Simulation summary

Ca₂BN (C2/m) / r2SCAN+rVV10 (remark: metallic, and in good metals electrons carry most of the heat) / ratio of bulk to shear moduli (K/G): 1.68 / longitudinal sound velocity: 6.01 km/s / shear wave velocity: 3.47 km/s / Debye-averaged speed of sound: 3.85 km/s / Debye temperature: 425 K / theoretical minimum κL: 0.99 W/m·K
Rh₃Se₈/InGaAs₂(001) interface / r²SCAN / γ_int: 0.18 J/m²
RbGeTe₃ (P-1) / r2SCAN+rVV10 / energy above the convex hull: 8 meV per atom / cohesive energy: 2.97 eV atom⁻¹ / mass density: 4.85 g/cm³ / formation enthalpy with spin-orbit coupling: -0.485 eV atom⁻¹
Zr4MoPd3 (P4/mmm) / r²SCAN / ε2 at 0.5 eV excluding the intraband (Drude) term: 99 / ε2 at 0.75 eV excluding the intraband (Drude) term: 49 / ε2 at 1 eV excluding the intraband (Drude) term: 37 / ε2 at 1.25 eV excluding the intraband (Drude) term: 28 / ε2 at 1.5 eV excluding the intraband (Drude) term: 24 / ε2 at 2 eV excluding the intraband (Drude) term: 15
Pd3Co4Ru (Cm) / PET-OMat-S (machine-learned potential) / lowest zone-center optical phonon frequency (negative if imaginary): 56.63 1/cm
Li₄P₂S₆ (P-3m1) / HSE / clamped-ion dielectric permittivity ε(∞): 4.83 / refractive index: 2.20 / birefringence magnitude: 0.192 / sub-bandgap reflectance: 0.140 / high-frequency polarizability α∞: 28.4 Å³ per formula unit
CsRbZrTe3 (Pbcm) / r²SCAN / magnetization M: 0.0 μ_B/atom
In₃Mg₆Ca₂ (P-62m) / r²SCAN / electric field gradient Vzz at Ca: -0.08 ×10²¹ V/m² / asymmetry parameter η of the Ca EFG tensor: 0.00 / magnitude of the Ca quadrupole coupling constant: 0.080 MHz / highest nuclear quadrupole resonance frequency of calcium: 0.017 MHz / electric field gradient Vzz at In: 6.26 ×10²¹ V/m² / asymmetry parameter η of the In EFG tensor: 0.39
AgPd₂Mg₇ (P3m1) / r²SCAN / electric field gradient Vzz at Ag: 3.83 ×10²¹ V/m² / asymmetry parameter η of the Ag EFG tensor: 0.00
Na4(O2)3 (Cc) / r²SCAN / plasma energy: 0.27 eV / √⟨v_F²⟩: 0.57 ×10⁵ m/s / product of electrical resistivity ρ and carrier mean free path λ: 413 ×10⁻¹⁶ Ω m² / minimum plasma frequency: 0.23 eV / plasma frequency along the direction where it is highest: 0.32 eV / resistivity–mean free path product along the best axis: 291 ×10⁻¹⁶ Ω m²
In₃La₂Ge₃ (Pmmm) / r²SCAN / elastic tensor component C11: 98.2 GPa / elastic tensor component C12: 48.2 GPa / elastic tensor component C13: 43.8 GPa / elastic tensor component C22: 95.4 GPa / elastic tensor component C23: 41.5 GPa / elastic tensor component C33: 108 GPa
ZrY₂GeSe₆ (Fdd2) / HSE06+D3 / calculated VBM–CBM gap: 1.4 eV
Cr₃LiFr₂F₁₂ (R-3m) / r2SCAN+U / avg. Bader vol. (Fr): 39.6 Å^3 / avg. Bader vol. (Li): 3.0 Å^3 / avg. Bader vol. (Cr): 7.5 Å^3 / avg. Bader vol. (F): 14.1 Å^3
Ca2Pd2Pt (Immm) / r²SCAN / Fermi-level density of states g(EF) in the presence of SOC: 0.27 per eV per atom
CuAg₂Co₃ (C2/m) / vdW-DF-cx (remark: doubtful: it includes the strain energy of another functional's geometry) / ΔEf: 0.3 eV atom⁻¹
SnAlPd₆ (P4/mmm) / r²SCAN / Sn 5p orbital occupancy per atom: 2.4 / Sn 5p-band center vs. EF (occupied states): -4.21 eV